AlGaS3 (space group Imma) by DFT-PBEsol → cell volume (Z = 4) 359.2 Å³
MoSCl3 (space group C2/c) by r2SCAN+D4 → cell volume (40 atoms) 960.8 Å³
RuTi2TaSi4 (space group Pmmm) by DFT-PBE → cell volume (Z = 1) 118.0 Å³, volume per atom 14.75 Å³
zircon-type ScVO4 (space group I41/amd) by DFT (r2SCAN) → cell volume 283.4 Å³, number of atoms in the cell 24